Crystal; Space group; Functional; Remark; Result
Au4SbSn; P4mm, tetragonal; DFT (PBEsol); -; "cell volume 120.7 Å³; number of formula units Z 1; volume per atom 20.11 Å³"
BaO6PbSn2; Fm-3m, cubic; DFT (PBE); -; "cell volume 574.8 Å³; number of atoms in the cell 40"
alpha-AlC2Ti3; -; DFT (PBEsol); -; cell volume (Z = 2) 149.0 Å³
InN5SiZr2; Pbcn, orthorhombic; r2SCAN meta-GGA; -; "cell volume 900.0 Å³; number of formula units Z 8"
Pt2RhY2Zn3Zr; Amm2, orthorhombic; r2SCAN meta-GGA; -; "cell volume 335.9 Å³; number of formula units Z 2; volume per atom 18.66 Å³"
Br4HgTi2; C2/m, monoclinic; r2SCAN meta-GGA; -; "cell volume 412.7 Å³; number of formula units Z 2"
dibarium trisilicate (Ba2Si3O8); P21/c, monoclinic; r²SCAN0; -; cell volume (52 atoms) 810.2 Å³
C2GeSi; P-6m2, hexagonal; rev-vdW-DF2; -; "cell volume 60.23 Å³; number of formula units Z 1"
Nb3Ru4Sn; R-3m, rhombohedral; HSE06 hybrid DFT; -; cell volume (hexagonal axes, Z = 3) 374.9 Å³
AgGaSeTe; P4mm, tetragonal; r2SCAN meta-GGA; -; "cell volume 94.88 Å³; number of atoms in the cell 4"
AgCuRhTa; F-43m, cubic; WC; -; "cell volume (Z = 4) 239.6 Å³; volume per atom 14.98 Å³"
AlGaP2; P3m1, trigonal; PET-OMat-S (machine-learned potential); -; "cell volume 83.57 Å³; number of formula units Z 1"
ditantalum silicide (Ta2Si); I4/mcm, tetragonal; PET-OMAD-S (machine-learned potential); -; "cell volume 189.8 Å³; number of formula units Z 4"
AlCo2Ta; P4/mmm, tetragonal; MACE-MPA-0 (machine-learned potential); doubtful: it relaxed to a cell whose proportions differ from the given one's by over 8%; cell volume (Z = 1) 51.97 Å³
Ga5In2Sb7; R3m, rhombohedral; r2SCAN meta-GGA; -; cell volume (hexagonal axes, 42 atoms) 1287 Å³
B11 AgTi; P4/nmm, tetragonal; r2SCAN meta-GGA; -; "cell volume 67.53 Å³; number of atoms in the cell 4"
As3H3Si5; P63, hexagonal; r2SCAN meta-GGA; -; "cell volume (Z = 2) 498.3 Å³; volume per atom 22.65 Å³"
Bi3InPd2; Amm2, orthorhombic; DFT (PBEsol); -; "cell volume 291.0 Å³; number of atoms in the cell 12; volume per atom 24.25 Å³"
Ge4Hf3Nb2Ta2Zr; C2, monoclinic; r2SCAN meta-GGA; -; "cell volume 440.1 Å³; number of formula units Z 2; volume per atom 18.34 Å³"
Ag3GaSr; I4mm, tetragonal; MS1; -; "cell volume (Z = 2) 226.6 Å³; volume per atom 22.66 Å³"
SrCuO2; Cmcm; MACE-MPA-0 (machine-learned potential); -; "cell volume 235.7 Å³; number of atoms in the cell 16; volume per atom 14.73 Å³"
AsLi2S4Sc; C2/m, monoclinic; DFT (PBE); -; cell volume (Z = 2) 289.3 Å³
CsRbCaBr4; I4mm; PET-MAD-S 1.6 (machine-learned potential); -; "cell volume 566.2 Å³; number of atoms in the cell 14"
AuIr; Pm-3m, cubic; SCAN; -; "cell volume (2 atoms) 30.60 Å³; volume per atom 15.30 Å³"